DFT results

GGA-PBE run on hcp Pt (space group P6_3/mmc) finished: cell volume V (2 atoms) = 31.46 Å³, volume per atom = 15.73 Å³
WC run on GaIn2P2Sb (space group P3m1) finished: cell volume V = 161.3 Å³, number of formula units Z = 1
GGA-PBE run on SZr3 (space group R-3c) finished: cell volume V (hexagonal axes) = 524.4 Å³, number of atoms in the cell = 24, volume per atom = 21.85 Å³
GGA-PBE run on Cu2O4S (space group Fddd) finished: unit cell volume = 813.1 Å³, number of atoms in the cell = 56, volume per atom = 14.52 Å³